Computed values

formula	symmetry	system	theory	300 K Seebeck coefficient when doped to 1e+18 carriers per cubic centimeter [μV/K]	300 K Seebeck coefficient when doped to 1e+19 carriers per cubic centimeter [μV/K]	300 K Seebeck coefficient when doped to 1e+20 carriers per cubic centimeter [μV/K]	300 K Seebeck coefficient when doped to 1e+21 carriers per cubic centimeter [μV/K]
Ag2MgGeSe4	I-4	positive charge carriers (holes)	HSE06 + SOC	491	301	154	74